Hf2NbMo2C5 in I4/mmm by PET-MAD-S 1.6 (machine-learned potential) -> conventional cell volume 225.8 Å³, number of formula units Z 2